* CeNaKCl6 (P-31c, no. 163): r²SCAN+rVV10 energy above hull 11 meV/atom, cohesive energy 3.86 eV/atom, density 2.50 g/cm³
* Fe2V3SbP6O24 (P1, no. 1): r²SCAN+U elastic constant (C45) -1.1 GPa, elastic constant (C46) 8.7 GPa, elastic constant (C56) -1.0 GPa
* RhNiCuF6 (P42nm, no. 102): r²SCAN+U field gradient Vzz (Cu) 6.37 ×10²¹ V/m², field gradient's asymmetry (Cu) 0.23, quadrupole coupling size (Cu) 33.9 MHz, highest NQR line (Cu) 17.1 MHz, field gradient Vzz (Ni) -2.64 ×10²¹ V/m², field gradient's asymmetry (Ni) 0.05
* ScZrBi (I4/mmm), -1.5% biaxial strain in the (110) plane: DFT (r2SCAN) lattice constant a 4.233 Å, lattice constant c 15.96 Å, density 8.017 g/cm³, mean distance to the nearest neighbour 2.965 Å, shortest distance from Bi to its first shell of neighbours 2.970 Å, longest distance from Bi to its first shell of neighbours 3.121 Å